Calculated properties

Task: estimate the r2SCAN+rVV10 shifted to the HSE06 gap result for cubic Cs₂NaRhCl₆ (Fm3̄m).
Answer: direct-transition absorption onset at α = 10 × 10⁴ cm⁻¹ 4.56 eV, 589 nm absorption coefficient due to k-conserving transitions 0.00 per μm and photovoltaic efficiency limit of a 0.5 μm film from direct optical transitions 1.3 %